Computed values

Task: estimate the phonons alone in r2SCAN, at 300 K result for Rh4Zn3Al (Im-3m, #229) (spin-orbit: if heavy).
Answer: resistivity due to phonon scattering at 300 K, calculated with the r2SCAN functional and any correction for spin-orbit interaction 4.66 μΩ·cm and electron mean free path λ at 300 K (r2SCAN, with any SOC correction) 21.3 nm